Calculated properties

Q: What does r2SCAN+SOC give for tetragonal BaCoGe (space group P4/nmm)?
A: The orbital moments (spins along [1 −1 0], Co) is 0.082 μB and the orbital moments (spins along [110], Co) is 0.072 μB.

Task: estimate the r2SCAN result for rhombohedral Sr2La3Sb3O14 (space group R-3m) (no spin).
Answer: density 6.16 g/cm³ and cohesive energy 5.57 eV/atom

Task: estimate the r2SCAN+rVV10 result for monoclinic AsSe2 (space group C2/m).
Answer: hole mass (along b) 0.22 m_e, hole mass (at 10° from the normal to the bc plane) 0.56 m_e and hole mass (at 10° from c) 2.7 m_e

Q: What does r2SCAN give for Sc6AsSe5 (space group C2/m)?
A: The unscreened plasma energy of free electrons is 3.69 eV, the least unscreened plasma energy over polarisations is 3.12 eV, the lowest plasmon is 10.67 eV, the plasmonic quality −ε1/ε2 at 633 nm is 0.56, the sunlight absorbed by an opaque piece is 46 % and the daylight through a 10 nm film is 80 %.

Q: What does HSE06 give for tetragonal Cs2HfI5Cl (space group I4mm)?
A: The calculated band gap is 3.0 eV.

Task: estimate the r2SCAN result for trigonal In3Ga3P4Sb2 (space group P3m1) (+4.5% shear strain between [11-20] and [1-100]) (remark: without LO-TO splitting).
Answer: highest zone-center phonon 359 cm⁻¹

Q: What does HSE06 give for Heusler HfPd2Sn (space group Fm-3m)?
A: The elastic constant C44 is 76.29 GPa and the Poisson's ratio (Hill average) is 0.429.

Q: What does r2SCAN give for cubic cerium dialuminide (CeAl2) (space group Fd-3m)?
A: The plasma frequency is 3.31 eV, the rms Fermi velocity is 2.97 ×10⁵ m/s, the resistivity times mean free path is 16.5 ×10⁻¹⁶ Ω m² and the spin polarisation of current is -34 %.